DFT results

* BaTe (100) grown on ferroelectric orthorhombic HfO₂ (100): r2SCAN+rVV10 work of interfacial separation 0.86 J/m^2, minimum distance across the interface d_min 2.80 Å, interfacial dipole energy -1.07 eV
* CdGeAs₂ (110) grown on hexagonal MoS₂ (0001): r2SCAN+rVV10 work of interfacial separation 0.26 J/m^2, minimum distance across the interface d_min 3.18 Å, interfacial dipole energy -0.13 eV